At the r2SCAN level, Zn4GeSiS4 (R3m) shows a volume of the unit cell (hexagonal axes) of 603.0 Å³ and a number of formula units Z of 3.
At the HSE06 level, Na2CsSbSe4 (I-42m) shows a unit cell volume of 549.7 Å³, a number of atoms in the cell of 16 and a volume per atom of 34.35 Å³.
According to r²SCAN+rVV10, K3O4N (R3m) has a cell volume V (hexagonal axes, 24 atoms) of 410.2 Å³.
At the PBEsol level, GaIn2As2Sb (P3m1) shows a volume of the unit cell (6 atoms) of 170.4 Å³.